First-principles data

[r²SCAN] LaYSi3 [Cmcm]: interband contribution to ε2 at 3 eV = 11, interband contribution to ε2 at 5 eV = 8.9